According to r2SCAN+SOC, LiSr2Si3 (Fddd) (remark: The undoped crystal's own electrons and holes change the coefficient by 10 μV/K or more up to 10²⁰ per cm³ at 300 K, up to 10²⁰ at 600 K and up to 10²¹ at 900 K, and the second set's often at heavier doping and lower temperature too. Those values, of which some even have their sign reversed, hang on the gap, and on giving electrons and holes the same relaxation time. r2SCAN usually makes a gap too narrow. HSE06 gives these bands no gap) has a ratio of a-axis electrical conductivity to relaxation time at 300 K without doping of 2.0 ×10¹⁸ per Ω m s, a ratio of a-axis electrical conductivity to relaxation time at 600 K without doping of 6.7 ×10¹⁸ per Ω m s, a ratio of a-axis electrical conductivity to relaxation time at 900 K without doping of 12 ×10¹⁸ per Ω m s, an intrinsic b-axis conductivity per unit relaxation time (σ$_b$/τ) at T = 300 K of 3.4 ×10¹⁸ per Ω m s, an intrinsic b-axis conductivity per unit relaxation time (σ$_b$/τ) at T = 600 K of 10 ×10¹⁸ per Ω m s and an intrinsic b-axis conductivity per unit relaxation time (σ$_b$/τ) at T = 900 K of 18 ×10¹⁸ per Ω m s.
According to HSE06+SOC, WMo$_2$Te$_4$Se$_2$ (P3m1) has a relaxation-time-normalized electrical conductivity of the undoped crystal at 600 K of 0.0066 ×10¹⁸ per Ω m s and a relaxation-time-normalized electrical conductivity of the undoped crystal at 900 K of 0.11 ×10¹⁸ per Ω m s.
According to r2SCAN+SOC, the Sr-Cu-Sn compound SrCu$_4$Sn$_2$ (I4/mcm) (remark: The undoped crystal's own electrons and holes change the coefficient by 10 μV/K or more up to 10²¹ per cm³ at 300 K, up to 10²¹ at 600 K and up to 10²¹ at 900 K, and the second set's often at heavier doping and lower temperature too. Those values, of which some even have their sign reversed, hang on the overlap, and on giving electrons and holes the same relaxation time. r2SCAN can close a real gap) has a ratio of a-axis electrical conductivity to relaxation time at 300 K without doping of 430 ×10¹⁸ per Ω m s, a ratio of a-axis electrical conductivity to relaxation time at 600 K without doping of 420 ×10¹⁸ per Ω m s, a ratio of a-axis electrical conductivity to relaxation time at 900 K without doping of 410 ×10¹⁸ per Ω m s, an intrinsic electrical conductivity in the c direction divided by the relaxation time at 300 K of 470 ×10¹⁸ per Ω m s, an intrinsic electrical conductivity in the c direction divided by the relaxation time at 600 K of 470 ×10¹⁸ per Ω m s and an intrinsic electrical conductivity in the c direction divided by the relaxation time at 900 K of 470 ×10¹⁸ per Ω m s.
At the r2SCAN+SOC level, Ca$_2$GaGeN (P2$_1$/m) (remark: The undoped crystal's own electrons and holes change the coefficient by 10 μV/K or more up to 10¹⁹ per cm³ at 300 K, up to 10¹⁹ at 600 K and up to 10²⁰ at 900 K, and the second set's often at heavier doping and lower temperature too. Those values hang on the gap, and on giving electrons and holes the same relaxation time. r2SCAN usually makes a gap too narrow. HSE06 gives these bands a gap of 0.42 eV) shows a relaxation-time-normalized electrical conductivity of the undoped crystal at 300 K of 0.44 ×10¹⁸ per Ω m s, a relaxation-time-normalized electrical conductivity of the undoped crystal at 600 K of 3.1 ×10¹⁸ per Ω m s and a relaxation-time-normalized electrical conductivity of the undoped crystal at 900 K of 7.5 ×10¹⁸ per Ω m s.
According to r2SCAN+SOC, MgHgTe2 (Pmn21) (remark: The undoped crystal's own electrons and holes change the coefficient by 10 μV/K or more up to 10¹⁸ per cm³ at 900 K, and the second set's often at heavier doping and lower temperature too. Those values hang on the gap, and on giving electrons and holes the same relaxation time. r2SCAN usually makes a gap too narrow. HSE06 gives these bands a gap of 1.14 eV) has a relaxation-time-normalized electrical conductivity of the undoped crystal at 600 K of 0.00099 ×10¹⁸ per Ω m s and a relaxation-time-normalized electrical conductivity of the undoped crystal at 900 K of 0.027 ×10¹⁸ per Ω m s.
According to r2SCAN+SOC, YPt2B (P6222) (remark: The undoped crystal's own electrons and holes change the coefficient by 10 μV/K or more up to 10²¹ per cm³ at 300 K, up to 10²¹ at 600 K and up to 10²¹ at 900 K, and the second set's often at heavier doping and lower temperature too. Those values, of which some even have their sign reversed, hang on the overlap, and on giving electrons and holes the same relaxation time. r2SCAN can close a real gap. HSE06 gives these bands no gap) has a ratio of a-axis electrical conductivity to relaxation time at 300 K without doping of 29 ×10¹⁸ per Ω m s, a ratio of a-axis electrical conductivity to relaxation time at 600 K without doping of 33 ×10¹⁸ per Ω m s, a ratio of a-axis electrical conductivity to relaxation time at 900 K without doping of 38 ×10¹⁸ per Ω m s, an intrinsic electrical conductivity in the c direction divided by the relaxation time at 300 K of 57 ×10¹⁸ per Ω m s, an intrinsic electrical conductivity in the c direction divided by the relaxation time at 600 K of 64 ×10¹⁸ per Ω m s and an intrinsic electrical conductivity in the c direction divided by the relaxation time at 900 K of 73 ×10¹⁸ per Ω m s.
At the r2SCAN+SOC level, the copper aluminum telluride CuAlTe$_2$ (Pm) (remark: The undoped crystal's own electrons and holes change the coefficient by 10 μV/K or more up to 10¹⁸ per cm³ at 900 K, and the second set's often at heavier doping and lower temperature too. Those values hang on the gap, and on giving electrons and holes the same relaxation time. r2SCAN usually makes a gap too narrow. HSE06 gives these bands a gap of 1.30 eV) shows an intrinsic electrical conductivity in the most conductive direction divided by the relaxation time at 600 K of 0.00059 ×10¹⁸ per Ω m s, an intrinsic electrical conductivity in the most conductive direction divided by the relaxation time at 900 K of 0.026 ×10¹⁸ per Ω m s, an electrical conductivity divided by relaxation time (undoped, second-best conducting axis, 600 K) of 0.00041 ×10¹⁸ per Ω m s, an electrical conductivity divided by relaxation time (undoped, second-best conducting axis, 900 K) of 0.019 ×10¹⁸ per Ω m s, a smallest principal value of intrinsic σ/τ at 600 K of 0.00027 ×10¹⁸ per Ω m s and a smallest principal value of intrinsic σ/τ at 900 K of 0.012 ×10¹⁸ per Ω m s.
At the HSE06+SOC level, the copper scandium zirconium selenide CuScZrSe$_4$ (Imma) shows a ratio of a-axis electrical conductivity to relaxation time at 300 K without doping of 0.0023 ×10¹⁸ per Ω m s, a ratio of a-axis electrical conductivity to relaxation time at 600 K without doping of 0.12 ×10¹⁸ per Ω m s, a ratio of a-axis electrical conductivity to relaxation time at 900 K without doping of 0.64 ×10¹⁸ per Ω m s, an intrinsic b-axis conductivity per unit relaxation time (σ$_b$/τ) at T = 300 K of 0.0026 ×10¹⁸ per Ω m s, an intrinsic b-axis conductivity per unit relaxation time (σ$_b$/τ) at T = 600 K of 0.15 ×10¹⁸ per Ω m s and an intrinsic b-axis conductivity per unit relaxation time (σ$_b$/τ) at T = 900 K of 0.73 ×10¹⁸ per Ω m s.
According to r2SCAN+SOC, MgNi3B2 (P6422) (remark: The undoped crystal's own electrons and holes change the coefficient by 10 μV/K or more up to 10²¹ per cm³ at 300 K, up to 10²¹ at 600 K and up to 10²¹ at 900 K, and the second set's often at heavier doping and lower temperature too. Those values hang on the overlap, and on giving electrons and holes the same relaxation time. r2SCAN can close a real gap) has a ratio of a-axis electrical conductivity to relaxation time at 300 K without doping of 48 ×10¹⁸ per Ω m s, a ratio of a-axis electrical conductivity to relaxation time at 600 K without doping of 62 ×10¹⁸ per Ω m s, a ratio of a-axis electrical conductivity to relaxation time at 900 K without doping of 77 ×10¹⁸ per Ω m s, an intrinsic electrical conductivity in the c direction divided by the relaxation time at 300 K of 100 ×10¹⁸ per Ω m s, an intrinsic electrical conductivity in the c direction divided by the relaxation time at 600 K of 110 ×10¹⁸ per Ω m s and an intrinsic electrical conductivity in the c direction divided by the relaxation time at 900 K of 110 ×10¹⁸ per Ω m s.
According to r2SCAN+SOC, the tantalum arsenide TaAs (I4$_1$md) (remark: The undoped crystal's own electrons and holes change the coefficient by 10 μV/K or more up to 10²⁰ per cm³ at 300 K, up to 10²⁰ at 600 K and up to 10²¹ at 900 K, and the second set's often at heavier doping and lower temperature too. Those values, of which some even have their sign reversed, hang on the overlap, and on giving electrons and holes the same relaxation time. r2SCAN can close a real gap. HSE06 gives these bands no gap) has a relaxation-time-normalized electrical conductivity of the undoped crystal at 300 K of 12 ×10¹⁸ per Ω m s, a relaxation-time-normalized electrical conductivity of the undoped crystal at 600 K of 25 ×10¹⁸ per Ω m s and a relaxation-time-normalized electrical conductivity of the undoped crystal at 900 K of 39 ×10¹⁸ per Ω m s.
According to r2SCAN+SOC, Sr$_5$Bi$_2$Te$_2$S$_6$ (P$\bar{3}$m1) (remark: The undoped crystal's own electrons and holes change the coefficient by 10 μV/K or more up to 10¹⁸ per cm³ at 600 K and up to 10¹⁹ at 900 K, and the second set's often at heavier doping and lower temperature too. Those values, of which some even have their sign reversed, hang on the gap, and on giving electrons and holes the same relaxation time. r2SCAN usually makes a gap too narrow. HSE06 gives these bands a gap of 0.61 eV) has a ratio of a-axis electrical conductivity to relaxation time at 300 K without doping of 0.00021 ×10¹⁸ per Ω m s, a ratio of a-axis electrical conductivity to relaxation time at 600 K without doping of 0.042 ×10¹⁸ per Ω m s and a ratio of a-axis electrical conductivity to relaxation time at 900 K without doping of 0.27 ×10¹⁸ per Ω m s.
At the r2SCAN+SOC level, ScGeSe$_3$ (Cmc2$_1$) (remark: The undoped crystal's own electrons and holes change the coefficient by 10 μV/K or more up to 10²¹ per cm³ at 300 K, up to 10²¹ at 600 K and up to 10²¹ at 900 K, and the second set's often at heavier doping and lower temperature too. Those values, of which some even have their sign reversed, hang on the overlap, and on giving electrons and holes the same relaxation time. r2SCAN can close a real gap. HSE06 gives these bands no gap) shows a ratio of a-axis electrical conductivity to relaxation time at 300 K without doping of 120 ×10¹⁸ per Ω m s, a ratio of a-axis electrical conductivity to relaxation time at 600 K without doping of 120 ×10¹⁸ per Ω m s, a ratio of a-axis electrical conductivity to relaxation time at 900 K without doping of 120 ×10¹⁸ per Ω m s, an intrinsic b-axis conductivity per unit relaxation time (σ$_b$/τ) at T = 300 K of 7.7 ×10¹⁸ per Ω m s, an intrinsic b-axis conductivity per unit relaxation time (σ$_b$/τ) at T = 600 K of 7.8 ×10¹⁸ per Ω m s and an intrinsic b-axis conductivity per unit relaxation time (σ$_b$/τ) at T = 900 K of 8.1 ×10¹⁸ per Ω m s.
According to r2SCAN+SOC, the niobium ruthenium phosphide NbRuP (Pnma) (remark: The undoped crystal's own electrons and holes change the coefficient by 10 μV/K or more up to 10²¹ per cm³ at 300 K, up to 10²¹ at 600 K and up to 10²¹ at 900 K, and the second set's often at heavier doping and lower temperature too. Those values, of which some even have their sign reversed, hang on the overlap, and on giving electrons and holes the same relaxation time. r2SCAN can close a real gap. HSE06 gives these bands no gap) has a ratio of a-axis electrical conductivity to relaxation time at 300 K without doping of 91 ×10¹⁸ per Ω m s, a ratio of a-axis electrical conductivity to relaxation time at 600 K without doping of 92 ×10¹⁸ per Ω m s, a ratio of a-axis electrical conductivity to relaxation time at 900 K without doping of 93 ×10¹⁸ per Ω m s, an intrinsic b-axis conductivity per unit relaxation time (σ$_b$/τ) at T = 300 K of 90 ×10¹⁸ per Ω m s, an intrinsic b-axis conductivity per unit relaxation time (σ$_b$/τ) at T = 600 K of 92 ×10¹⁸ per Ω m s and an intrinsic b-axis conductivity per unit relaxation time (σ$_b$/τ) at T = 900 K of 97 ×10¹⁸ per Ω m s.
According to r2SCAN+SOC, delta-GaSe (P63mc) has a ratio of a-axis electrical conductivity to relaxation time at 900 K without doping of 0.00083 ×10¹⁸ per Ω m s.
According to r2SCAN+SOC, YSb$_3$S$_6$ (P2$_1$/m) (remark: The undoped crystal's own electrons and holes change the coefficient by 10 μV/K or more up to 10¹⁸ per cm³ at 900 K, and the second set's often at heavier doping and lower temperature too. Those values hang on the gap, and on giving electrons and holes the same relaxation time. r2SCAN usually makes a gap too narrow. HSE06 gives these bands a gap of 1.49 eV) has a relaxation-time-normalized electrical conductivity of the undoped crystal at 600 K of 0.00020 ×10¹⁸ per Ω m s and a relaxation-time-normalized electrical conductivity of the undoped crystal at 900 K of 0.0098 ×10¹⁸ per Ω m s.
According to HSE06+SOC, the mercury zinc selenide HgZnSe$_2$ (P$\bar{4}$m2) has a relaxation-time-normalized electrical conductivity of the undoped crystal at 900 K of 0.031 ×10¹⁸ per Ω m s.